Computed values

We ran r²SCAN on tetragonal intermetallic Sc<sub>3</sub>Ru<sub>2</sub>Au [P4/mmm] (remark: metallic, and in good metals electrons carry most of the heat) and found that its Pugh ratio (K/G) is 2.25, its v<sub>l</sub> is 5.08 km/s, its speed of sound (transverse waves) is 2.68 km/s, its average acoustic velocity is 3.00 km/s, its Debye temperature is 345 K and its minimum phonon thermal conductivity is 0.87 W/mK.